Simulation summary

DFT-LDA gives a neutral Cd vacancy (site 4 of 5) in ordered Cd0.625Zn0.375Se (space group Cm, monoclinic) (32-atom cell, from the pure elements) (remark: doubtful: it includes the strain energy of another functional's geometry) an energy of formation of 3.28 eV. r2SCAN meta-GGA predicts that a neutral Se vacancy in La2ZrN2Se2 (space group I4/mmm, tetragonal) (Se-rich) (remark: Another defect let the crystal relax to a form that is 4 meV per atom lower, so the crystal is unstable at 0 K) has an energy of formation of 3.82 eV. HSE06 hybrid DFT predicts that a neutral Mg-on-Ga antisite in MgPdGa (space group P-6m2) (36-atom cell, from the pure elements) (remark: doubtful: it includes the strain energy of another functional's geometry) has an energy of formation of 0.31 eV. HSE06 hybrid DFT gives a neutral Nb antisite on the Mo site (site 1 of 3) in NbMo11Al4 (space group I-42m, tetragonal) (32-atom cell, from the pure elements) (remark: doubtful: it includes the strain energy of another functional's geometry) an energy of formation of -0.27 eV. r2SCAN meta-GGA gives a neutral Ge vacancy in α-quartz GeO2 (space group P3121) (Ge-rich) an energy of formation of 10.58 eV. PET-OMAD-S (machine-learned potential) predicts that a neutral B vacancy (site 1 of 2) in InB4Sb5 (space group Cm, monoclinic) (30-atom cell, from the pure elements) has an energy of formation of -0.16 eV. r2SCAN meta-GGA predicts that a neutral La vacancy in La3AgSnS7 (space group P63, hexagonal) (La-rich) has an energy of formation of 9.45 eV. GGA-PBEsol gives neutral Cu at an interstitial site in CaAg2ZnF8 (space group C2/m, monoclinic) (24-atom cell, from the pure elements) an energy of formation of -1.06 eV. r2SCAN+SOC predicts that a neutral H interstitial in LaIr4B4 (space group P42/n) (36-atom cell, from the pure elements) (remark: doubtful: it includes the strain energy of another functional's geometry) has an energy of formation of 0.79 eV. r2SCAN+D3(BJ) gives a neutral N vacancy (site 5 of 8) in Y3In3Ga2N8 (space group Pm, monoclinic) (32-atom cell, from the pure elements) an energy of formation of 2.14 eV. r2SCAN+D3(BJ)-ATM gives a neutral S vacancy (site 5 of 8) in MgCd4Zn3S8 (space group Cm) (32-atom cell, from the pure elements) an energy of formation of 3.60 eV. HSE06 hybrid DFT gives a neutral F vacancy (site 3 of 4) in KSb4F13 (space group I-4, tetragonal) (36-atom cell, from the pure elements) an energy of formation of 4.58 eV.